DFT (r2SCAN) predicts that scandium magnesium carbide (Sc3MgC) (P6_3/mmc, no. 194) has a magnetization M of 0.21 μB per atom. DFT (r2SCAN) gives SrBiMn2ScO3 (I4mm, no. 107) a magnetization M of 0.00 μB per atom. DFT (r2SCAN) predicts that intermetallic La2Ga3Sn3 (Pmmm, no. 47) has a magnetization M of 0.00 μB per atom. DFT (r2SCAN) predicts that Ag4TeO5 (C2/c, no. 15) has a magnetization M of 0.00 μB per atom. r²SCANh predicts that Sr16ZrGe15O48 (Fm-3m, no. 225) has a magnetization M of 0.00 μB per atom. DFT-PBEsol gives Mn2Fe3Ge3 (R-3m) (remark: doubtful) a magnetization M of 0.25 μB per atom. DFT (r2SCAN) predicts that manganese platinum germanide (MnPt7Ge2) (I4/mmm, no. 139) has a magnetization M of 0.00 μB per atom. TASK gives magnesium vanadium zirconium oxide (MgV2ZrO6) (R3, no. 146) (AFM, alternating (10-10) planes) a magnetization M of 0.00 μB per atom. DFT (r2SCAN) gives D022 VPd3 (I4/mmm) a magnetization M of 0.00 μB per atom. DFT (r2SCAN) gives K3Na2RhF9 (C2/m) a magnetization M of 0.00 μB per atom. DFT (r2SCAN) gives Sc5Sb3N (P6_3/mcm, no. 193) a magnetization M of 0.10 μB per atom. r²SCAN+U predicts that lithium thallium vanadium chloride (LiTl3V2Cl9) (C2/m, no. 12) has a magnetization M of 0.00 μB per atom. r²SCAN+U+rVV10 gives sodium molybdenum chloride (Na3MoCl6) (P-31c, no. 163) a magnetization M of 0.30 μB per atom. hybrid DFT (HSE06) gives a (11-20)-oriented intermetallic FeCo6Pd surface (P3m1, no. 156) (5.0 Å thick layer) (remark: doubtful: the run may have ended in a false, metastable or unconverged electronic or spin state) a magnetization M of 1.91 μB per atom. DFT-PBEsol gives intermetallic TiTaCo4Ni2 (Pmm2, no. 25) a magnetization M of 0.28 μB per atom. mBJ predicts that MnZnGa4O8 (F-43m) (+2% biaxial strain in the (111) plane) has a magnetization M of 0.36 μB per atom.